We ran r2SCAN (on a learned potential's structures, which DFT didn't relax again where its forces were small, with any size correction from that potential's own relaxations) on Ca2MnN3 (space group Cmce) and found that its migration barrier for interstitial Cu along the easiest path is 0.645 eV.
We ran r2SCAN+U (on a learned potential's structures, which DFT didn't relax again where its forces were small, with any size correction from that potential's own relaxations) on orthorhombic CoTi2O5 (cobalt dititanate) (space group Cmc21, no. 36) (ion: Cu, by: interstitial, directions: 1) and found that its migration barrier for interstitial Cu along the easiest path is 0.614 eV.